HSE06 predicts that SrSbAsO6 (P312) has an average volume per atom of 13.5 A^3/atom.